r²SCAN run on orthorhombic TaNb2AsBi2 [Imm2, no. 44] (remark: without LO-TO splitting) finished: highest zone-center phonon frequency = 241 cm-1
HSE06 run on tetragonal Zn2Eu3Ba [P4mm, no. 99] (remark: without LO-TO splitting) finished: highest zone-center phonon frequency = 110 cm-1
SevenNet-l3i5 (machine-learned potential) run on orthorhombic InCr2VB4 [Pmmm, no. 47] (remark: without LO-TO splitting) finished: highest zone-center phonon frequency = 937 cm-1
PET-OMat-S (machine-learned potential) run on rhombohedral ordered In0.5Ga0.5P0.5Sb0.5 [R3m, no. 160], ε_[0001] = +3.6%, uniaxial (remark: without LO-TO splitting) finished: highest zone-center phonon frequency = 291 cm-1
r²SCAN run on trigonal RhLaSbO6 [P312, no. 149] (remark: without LO-TO splitting) finished: highest zone-center phonon frequency = 676 cm-1
PBEsol run on orthorhombic Al3P2Sb [Imm2, no. 44] (remark: without LO-TO splitting) finished: highest zone-center phonon frequency = 428 cm-1
r²SCAN run on tetragonal AgTiZr [I4mm, no. 107], ε_[100] = -2%, uniaxial (remark: without LO-TO splitting) finished: highest zone-center phonon frequency = 248 cm-1
rVV10 run on tetragonal Ta3ZrSi4Te4 [I4mm, no. 107], -1.2% (001) biaxial strain (remark: without LO-TO splitting) finished: highest zone-center phonon frequency = 422 cm-1